First-principles data

At the r2SCAN level, interstitial H at the WSi2(110)/Si(111) interface (1.95 × 10¹⁴ atoms per square centimeter) (remark: another sort of site lies lower; a nearly equal site gives another shift; a lone dopant may differ; an idealized interface; this method failed its lab check) shows an electron barrier change due to interface doping, Φ_Bn(doped) − Φ_Bn(clean) of -0.17 eV. According to r2SCAN, Ga-for-Si substitution at the Al/Si interface, Al(001) on Si(001) (0.42 × 10¹⁴ atoms per square centimeter) (remark: another sort of site lies lower; an idealized interface; this method failed its lab check) has an electron barrier change due to interface doping, Φ_Bn(doped) − Φ_Bn(clean) of 0.00 eV. According to HSE06, C_Si substitutional defect at the Si(110)/C49-TiSi2(021) interface (1.19 × 10¹⁴ atoms per square centimeter) (remark: an idealized interface; the same calculation in r2SCAN failed its lab check) has an electron barrier change due to interface doping, Φ_Bn(doped) − Φ_Bn(clean) of 0.00 eV. According to r2SCAN, N in place of Ge at the interface of NiGe(010) on Ge(001) (0.78×10¹⁴ per cm²) (remark: another sort of site lies lower; the Fermi level reaches a band edge; an idealized interface; this method failed its lab check) has an electron barrier change due to interface doping, Φ_Bn(doped) − Φ_Bn(clean) of 0.00 eV. At the r2SCAN level, Cl_i at the Mo(110)/4H-SiC(0001) interface (1.22 × 10¹⁴ atoms per square centimeter) (remark: another sort of site lies lower; an idealized interface; this method failed its lab check on Si and Ge) shows an electron barrier change due to interface doping, Φ_Bn(doped) − Φ_Bn(clean) of -0.33 eV. At the r2SCAN level, Se in place of P at the interface of TiN(001) on InP(001) (1.43×10¹⁴ per cm²) (remark: the Fermi level reaches a band edge; a lone dopant may differ; an idealized interface; this method failed its lab check on Si and Ge) shows an electron barrier change due to interface doping, Φ_Bn(doped) − Φ_Bn(clean) of 0.23 eV. At the r2SCAN level, Si→In substitution at the TiSi(111)/Si(001) junction interface (1.12 × 10¹⁴ atoms per square centimeter) (remark: a nearly equal site gives another shift; an idealized interface; this method failed its lab check) shows an electron barrier change due to interface doping, Φ_Bn(doped) − Φ_Bn(clean) of 0.15 eV.